{"compound": "Ba(OH)F", "space_group": "Imm2", "method": "r²SCAN+rVV10", "min ω_opt(Γ) [cm-1]": 119, "highest zone-centre vibrational frequency including the LO shift [cm-1]": 3620, "average frequency of the IR-active modes [cm-1]": 141}
{"compound": "indium monotelluride", "space_group": "P63/mmc", "system": "gap: HSE06, wavelength: 589, thickness: 500", "method": "r²SCAN with spin-orbit coupling, by independent particles and with the shift to HSE06's gap, where absorption reaches 1 per μm", "threshold energy hν for an absorption coefficient of 1 per μm including the spin-orbit interaction [eV]": 1.04}
{"compound": "Cs7Ni2F11", "space_group": "Cmmm", "method": "r²SCAN+U", "maximum local magnetic moment [μB]": 1.74, "saturation magnetization [T]": 0.00, "energetic preference for ferromagnetism over the lowest-lying alternative ordering [meV per magnetic atom]": -33}
{"compound": "KMnZrF7", "space_group": "Cmcm", "method": "r²SCAN+U", "remark": "the magnetic order is undecided", "maximum local magnetic moment [μB]": 4.28, "saturation magnetization [T]": 0.39, "energetic preference for ferromagnetism over the lowest-lying alternative ordering [meV per magnetic atom]": 0.0}
{"compound": "NbCoB", "space_group": "Pnma", "method": "r²SCAN", "flat-surface absorptance averaged over the solar spectrum [%]": 42, "plasmonic FOM (−Re ε/Im ε) at 250 nm": 0.10, "reflectance R at λ = 250 nm [%]": 46, "visible light transmittance of a film 10 nm thick [%]": 18, "polarization-dependent reflectance difference (250 nm) [points]": 7, "second-largest principal plasma energy ħω_p as a fraction of the largest": 0.90}
{"compound": "Ti3Mo2Ga3H", "space_group": "C2/m", "method": "r²SCAN", "volume per atom [Å3/atom]": 14.0}
{"compound": "TmRhO3", "space_group": "Pnma", "system": "temperature: 300", "method": "Boltzmann equation in r²SCAN", "r²SCAN-calculated mean κph at 300 K [W/m·K]": 2.33, "smallest principal value of the lattice thermal conductivity tensor at 300 K from the Boltzmann transport equation with r²SCAN [W/m·K]": 1.80, "max-to-min anisotropy ratio of the phonon thermal conductivity at 300 K from r²SCAN BTE calculations": 1.45, "average frequency-normalised phonon broadening at 300 K at the r2SCAN level [%]": 6.2, "ratio of coherence conductivity κc to total lattice thermal conductivity κL at 300 K (BTE with the r2SCAN functional) [%]": 22}
{"compound": "FeAsSe", "space_group": "P21/c", "system": "nonmagnetic calculation", "method": "r²SCAN", "density [g/cm³]": 7.40, "cohesive energy (E_coh) [eV atom⁻¹]": 3.56, "observed": "FeAsSe (arsenopyrite type, P21/c): density = 7.24 g/cm³ (298 K, X-ray density)"}
{"compound": "Nb2Mo3", "space_group": "R-3m", "method": "PBEsol", "volume per atom [Å3/atom]": 16.1}
{"compound": "BaAcAgO3", "space_group": "R3m", "method": "r²SCAN", "volume per atom [Å3/atom]": 21.5}
{"compound": "ordered Mg0.5Cd0.5Rh", "space_group": "Fm-3m", "method": "r²SCAN", "density [g/cm³]": 9.11, "E_hull (compound itself excluded from the hull) [meV per atom]": 36, "cohesive energy (E_coh) [eV atom⁻¹]": 3.69, "total DOS at the Fermi energy [per eV per atom]": 0.56}
{"compound": "AgAuCd2", "space_group": "Fm-3m", "method": "r²SCAN", "total magnetic moment per atom [μB per atom]": 0.00}
{"compound": "Ba2Cu9S8", "space_group": "Immm", "system": "nonmagnetic calculation", "method": "r²SCAN", "density [g/cm³]": 5.39, "cohesive energy (E_coh) [eV atom⁻¹]": 3.99, "total DOS at the Fermi energy [per eV per atom]": 0.31}
{"compound": "ordered Rb0.5K0.5Sn2", "space_group": "F-43m", "method": "r²SCAN", "density [g/cm³]": 5.21, "E_hull (compound itself excluded from the hull) [meV per atom]": 92, "cohesive energy (E_coh) [eV atom⁻¹]": 2.62, "total DOS at the Fermi energy [per eV per atom]": 0.45}
{"compound": "Ra2MgUO6", "space_group": "P63mc", "method": "r²SCAN", "density [g/cm³]": 8.34, "E_hull (compound itself excluded from the hull) [meV per atom]": 44, "cohesive energy (E_coh) [eV atom⁻¹]": 5.91}
{"compound": "Y3AsS2", "space_group": "P-3m1", "method": "PBEsol", "density [g/cm³]": 5.23, "total DOS at the Fermi energy [per eV per atom]": 0.35}
{"compound": "HgU2O7", "space_group": "C2/m", "system": "gap: HSE06, wavelength: 589, thickness: 500", "method": "PBE with spin-orbit coupling, by independent particles and with the shift to HSE06's gap, at long wavelengths", "long-wavelength refractive index (IPA + SOC)": 2.67, "zero-frequency IPA birefringence including spin–orbit interaction": 0.136}
{"compound": "BaBiO2Cl", "space_group": "Cmcm", "method": "r²SCAN", "density [g/cm³]": 6.22, "E_hull (compound itself excluded from the hull) [meV per atom]": -58, "cohesive energy (E_coh) [eV atom⁻¹]": 4.50}
{"compound": "ordered Sb2Te1.5Se1.5", "space_group": "R3m", "method": "r²SCAN+rVV10", "density [g/cm³]": 6.12, "E_hull (compound itself excluded from the hull) [meV per atom]": 5, "cohesive energy (E_coh) [eV atom⁻¹]": 2.89}
{"compound": "Cs6PtSeI2", "space_group": "P4mm", "method": "DD-r²SCANH with spin-orbit coupling", "computed band-gap energy [eV]": 3.16}
{"compound": "RaCa2F6", "space_group": "Immm", "method": "HSE06", "computed Eg^dir [eV]": 8.39, "density [g/cm³]": 4.78, "E_hull (compound itself excluded from the hull) [meV per atom]": 77}
{"compound": "CsAlGeS4", "space_group": "I222", "method": "PBEsol", "total magnetic moment per atom [μB per atom]": 0.00}
{"compound": "BaZnBr4", "space_group": "Pnna", "method": "r²SCAN", "density [g/cm³]": 4.31, "E_hull (compound itself excluded from the hull) [meV per atom]": -4, "cohesive energy (E_coh) [eV atom⁻¹]": 3.27}
{"compound": "PaScC2", "space_group": "I41/amd", "method": "r²SCAN", "total magnetic moment per atom [μB per atom]": 0.00}
{"compound": "MoSeTe", "space_group": "P-3m1", "system": "2D sheet, layer count 3", "method": "PET-OMAD-S+D3(BJ) (machine-learned potential)", "energy of cleavage [J/m²]": 0.98}
{"compound": "ScNbO3(TeO3)", "space_group": "P3", "method": "HSE06", "E_f [eV atom⁻¹]": -2.30}
{"compound": "rock salt hafnium monocarbide", "method": "PBEsol", "average DOS within approximately ±0.4 eV of the Fermi level [states/eV per atom]": 0.150, "Drude plasma energy ħω_p averaged over directions [eV]": 3.555, "direction-averaged ρλ [10⁻¹⁶ Ω m²]": 27.04}
{"compound": "HfFe6Ga6", "space_group": "Immm", "method": "r²SCAN", "E_hull (compound itself excluded from the hull) [meV per atom]": 89, "cohesive energy (E_coh) [eV atom⁻¹]": 4.11, "total DOS at the Fermi energy [per eV per atom]": 0.44}
{"compound": "K4H3I", "space_group": "Pm-3m", "method": "PBEsol", "E_f [eV atom⁻¹]": -0.43}
{"compound": "NaSrBN2", "space_group": "Aem2", "method": "r²SCAN", "remark": "without LO-TO splitting", "highest-frequency Γ mode without LO–TO splitting [cm-1]": 1776}
{"compound": "ZrCd3", "space_group": "Pm-3m", "method": "r²SCAN", "remark": "the magnetic order is undecided", "total magnetic moment per atom [μB per atom]": 0.00}
{"compound": "Ba2ZrGeO6", "space_group": "P63/mmc", "method": "r²SCAN", "density [g/cm³]": 6.43, "E_hull (compound itself excluded from the hull) [meV per atom]": 11, "cohesive energy (E_coh) [eV atom⁻¹]": 6.11}